DFT results

Crystal, Space group, Case, experiment, Functional, Remark, Result
Ca2FeCo3Si2P2, #5, (001) plane strained biaxially by -2.4%, -, r2SCAN, -, "density of states N(E) averaged over approximately E_F ± 0.2 eV 0.417 states/eV per atom; ΔE vs. the undeformed cell 15.20 meV per atom; average in-plane normal stress (+ tensile, − compressive) -7.532 GPa"
NbSbP2O10, #99, -, -, r2SCAN, doubtful: the cell and its end members may not have kept one structure, mixing energy relative to NbPO5 and SbPO5 in the P4/nmm structure 6.337 meV per atom
TaRu3, P-6m2, at 300 K, -, r2SCAN, "metallic, and in good metals electrons carry most of the heat; the lattice part leaves out scattering by electrons, so may be too high", electronic thermal conductivity from the Wiedemann–Franz law at room temperature 32 W/mK; lattice heat conductivity 13 W/mK; isotope-pure lattice thermal conductivity (LTC) 14 W/mK; κ_L at 100 nm grain size 10 W/mK; lattice contribution to the thermal diffusivity 4.8 mm²/s; isochoric volumetric heat capacity 2.68 MJ/(m³ K); anharmonic phonon line width in % of frequency (heat-capacity-weighted average) 0.76
YInSTe, #160, -, -, LDA, -, ΔH_f -1.3 eV per atom
triclinic Te3SeO8(001) covered by hexagonal BN(0001), -, -, -, r2SCAN+rVV10, -, ideal work of separation 0.27 J m-2; shortest distance across the interface 2.92 angstrom; potential step due to the interface dipole -0.06 eV
Rb2LiCdF6 (rubidium lithium cadmium fluoride), #225, -, -, PET-MAD-S 1.6 (machine-learned potential), -, compression modulus 44 GPa
Sr-Ga-Al compound SrGa4Al3, #123, -, -, r2SCAN, -, mean Bader atomic volume of strontium 19.8 Å3; mean Bader atomic volume of gallium 24.9 Å3; mean Bader atomic volume of aluminum 15.7 Å3
Ca-Pt-Cu compound Ca2PtCu2, #71, -, -, r2SCAN, -, per-atom electron population of the occupied Pt(5d) states 9.4; occupied Pt 5d band centre relative to E_F -3.21 eV; per-atom electron population of the occupied Cu(3d) states 9.8; occupied Cu 3d band centre relative to E_F -3.08 eV
C6H22Br4N2Sn, P-1, -, -, HSE06+D3(BJ), -, atomic volume 11 Å3/atom
Li3NpSn2S6, C2/m, -, -, r2SCAN, -, Np spin moment magnitude (with SOC) 2.79 μB
Ba2InSbSe5, #36, -, "Ba2InSbSe5 (orthorhombic): density = 5.65 g/cm³ (153 K, calculated from X-ray cell)", r2SCAN+rVV10, -, calculated density 5.59 g/cm³; ΔE vs. competing phases -11 meV per atom; E_coh per atom 4.00 eV per atom
"a-SiO2/largely crystalline HfO2 with a layer of (Ta,Y)O_x, Ta:Y = 50:50, at 3.6×10¹⁴ cations/cm²", -, -, -, r2SCAN, a learned potential made the glass; this method failed its lab check, threshold voltage shift -0.130 V; extra thickness 1.504 angstrom; formation energy E_f per cation (crystalline oxide reference) 0.064 eV
MgCd2Te3 (magnesium cadmium telluride), #9, -, -, r2SCAN+rVV10, -, maximum phonon wavenumber 266 cm⁻¹; frequency of the uppermost LO branch as q → 0 266 cm⁻¹; average phonon frequency 121 cm⁻¹; Debye temp. (from avg. phonon frequency) 232 K; widest phononic band gap 86 cm⁻¹; zero-point energy correction 22.5 meV per atom
ordered Mg0.8Cd0.2Se, #156, holes, -, r2SCAN + spin-orbit coupling, -, peak thermoelectric power factor per relaxation time at room temperature for a thermopower magnitude of 100 μV/K or more 1.3 ×10¹⁰ W/(m K² s)
La-Y-Rh compound La2YRh2, #127, -, -, r2SCAN, -, average Bader charge of La 1.21 e; average Bader charge of Y 1.01 e; average Bader charge of Rh -1.72 e
C5H5Cl2Ru, #15, -, -, r2SCAN+rVV10, -, ΔH_f -0.1 eV per atom
K2SmHoTe4 (potassium samarium holmium telluride), #10, -, -, r2SCAN+rVV10, -, atomic volume 35 Å3/atom
CaCePa2O8 (calcium cerium protactinium oxide), #119, -, -, r2SCAN, -, calculated minimum direct energy gap 2.18 eV; calculated electronic band gap E_g with SOC included 2.10 eV
Ti2Co2Ir2ZnIn, #115, -, -, r2SCAN, -, Im ε_inter at ħω = 3 eV 25; Im ε_inter at ħω = 5 eV 9.6
TcCuF6 (technetium copper fluoride), #148, (0001) plane strained biaxially by +1.5%, -, SevenNet-0 (machine-learned potential), -, "ΔE vs. the undeformed cell 0.345 meV per atom; average in-plane normal stress (+ tensile, − compressive) 0.254 GPa"
cinnabar-type HgSe, #154, with the lattice vectors of HgS, "unstrained HgSe (zinc blende, F-43m): hole mass = 0.78 m_e (single value)", TASK, -, directionally averaged hole effective mass (harmonic mean) 0.803 m₀
Ba3PtSe2 (barium platinum selenide), #71, -, -, r2SCAN+rVV10, -, average Bader charge of Ba 1.39 e; average Bader charge of Pt -1.35 e; average Bader charge of Se -1.42 e
SrCu2S2 (strontium copper sulfide), #70, -, -, r2SCAN, -, average Bader charge of Sr 1.50 e; average Bader charge of Cu 0.43 e; average Bader charge of S -1.18 e
CaTm2S4 (calcium thulium sulfide), #62, -, -, r2SCAN shifted to the HSE06 gap, -, "n(0) 2.35; ion-clamped dielectric constant 5.54; n(589 nm) 2.48; optical anisotropy Δn in the long-wavelength limit 0.077; Δn(589 nm) 0.097; E_onset (direct absorption, α = 1/μm) 3.27 eV"